First-principles data

compound	space group	functional	remark	result
Y₄P₃Te	#194	r²SCAN	-	hull distance 0.0 meV per atom; cohesive energy of the solid 5.48 eV atom⁻¹; D(E_F) 0.19 per eV per atom; bare Sommerfeld coefficient 3.52 mJ/(mol K²); crystal density 4.90 g/cm³; ΔH_f (incl. SOC) -1.860 eV atom⁻¹
intermetallic TiFe₄In	#216	PBEsol+DMFT	-	electronic heat capacity coefficient 60.06 mJ/(mol K²)
Y2Cu4GaAl3	P-4m2	r²SCAN	-	hull distance 60 meV per atom; cohesive energy of the solid 4.19 eV atom⁻¹; D(E_F) 0.45 per eV per atom; bare Sommerfeld coefficient 10.7 mJ/(mol K²); crystal density 5.69 g/cm³
HfV4Se10	P-3m1	PBEsol+DMFT	-	electronic heat capacity coefficient 74.67 mJ/(mol K²)
intermetallic TiVCr	#107	r²SCAN	-	hull distance 60 meV per atom; cohesive energy of the solid 4.23 eV atom⁻¹; D(E_F) 0.91 per eV per atom; bare Sommerfeld coefficient 6.42 mJ/(mol K²); crystal density 5.77 g/cm³
FePt8Ga2	C2/m	r²SCAN	-	hull distance 87 meV per atom; cohesive energy of the solid 5.42 eV atom⁻¹; D(E_F) 0.72 per eV per atom; bare Sommerfeld coefficient 18.6 mJ/(mol K²); crystal density 17.75 g/cm³; ΔH_f (incl. SOC) -0.327 eV atom⁻¹
amorphous Si63Zn25Al12 oxide	-	r2SCAN+rVV10	a learned potential made the glass	S_vib(300 K) 1.95 k_B per atom; zero point energy E_ZP 94.3 meV per atom
Ag₃IrCl₂F₆	#12	r²SCAN	-	hull distance 0.0 meV per atom; cohesive energy of the solid 3.27 eV atom⁻¹; D(E_F) 0.07 per eV per atom; bare Sommerfeld coefficient 2.0 mJ/(mol K²); crystal density 5.77 g/cm³; ΔH_f (incl. SOC) -1.314 eV atom⁻¹